Simulation summary

1. Sc on top of InGaAs2(001): r2SCAN with HSE06 band edges (remark: this method failed a lab check: a barrier's change between two contacts on one III–V crystal; this method failed a lab check: a barrier's change between two nitrides or other such compounds on Si or Ge) Schottky barrier height for electrons -0.317 eV, Schottky barrier height for holes 0.836 eV
2. Sc3InN(111) deposited on rhombohedral MoS2(0001): r2SCAN+rVV10 with HSE06 band edges (remark: this method failed a lab check: a barrier's change between two metals on one substrate) Schottky barrier height for electrons 0.558 eV, Schottky barrier height for holes 0.853 eV
3. RhSi(100) deposited on Ba2ZrO4(001): r2SCAN+rVV10 with HSE06 band edges (remark: this method failed a lab check: a barrier's change between two metals on one substrate) Schottky barrier height for electrons 1.92 eV, Schottky barrier height for holes 2.69 eV
4. LaGa2(10-12) deposited on Cu2ZnSiTe4(001): r2SCAN+rVV10 with HSE06 band edges (remark: this method failed a lab check: a barrier's change between two metals on one substrate) Schottky barrier height for electrons 0.407 eV, Schottky barrier height for holes 0.472 eV
5. Pm-3m NbIr3(100) on Cm B4C(010): r2SCAN+rVV10 with HSE06 band edges (remark: this method failed a lab check: a barrier's change between two metals on one substrate) Schottky barrier height for electrons 2.19 eV, Schottky barrier height for holes 1.60 eV
6. Er5Ga3 on GaN(000-1): r2SCAN with HSE06 band edges (remark: this method failed its lab check; 4f levels left out) Schottky barrier height for electrons 0.24 eV, Schottky barrier height for holes 2.91 eV
7. Co2MnSn(111) deposited on cubic C(111), fit 2: r2SCAN+rVV10 with HSE06 band edges (remark: this method failed a lab check: a barrier's change between two metals on one substrate) Schottky barrier height for electrons 3.82 eV, Schottky barrier height for holes 1.49 eV
8. YRh2(110) deposited on YFeO3(100): r2SCAN+rVV10 with HSE06 band edges (remark: this method failed a lab check: a barrier's change between two metals on one substrate) Schottky barrier height for electrons 0.83 eV, Schottky barrier height for holes 2.80 eV
9. NiAs2 on β-Ga2O3(010): r2SCAN with HSE06 band edges (remark: this method failed its lab check) Schottky barrier height for electrons 1.13 eV, Schottky barrier height for holes 3.06 eV
10. VN(100) deposited on Sc2Si2O7(010): r2SCAN+rVV10 with HSE06 band edges (remark: this method failed a lab check: a barrier's change between two metals on one substrate) Schottky barrier height for electrons 2.39 eV, Schottky barrier height for holes 4.00 eV
11. RuGa on AlN(0001): r2SCAN with HSE06 band edges (remark: this method failed its lab check) Schottky barrier height for electrons 2.50 eV, Schottky barrier height for holes 3.11 eV
12. AgZn on top of Ge(100): r2SCAN with HSE06 band edges (remark: this method failed its lab check) Schottky barrier height for electrons 0.63 eV, Schottky barrier height for holes 0.02 eV